Formula & Symmetry & Method & Refractive index at long wavelengths & Electronic permittivity & Refractive index at 589 nm & Birefringence at long wavelengths & Birefringence at 589 nm & Abbe number \\
\hline
monoclinic C12H18Br2 & P21/c & r²SCAN+rVV10 shifted to the HSE06 gap & 1.70 & 2.88 & 1.72 & 0.120 & 0.130 & 51 \\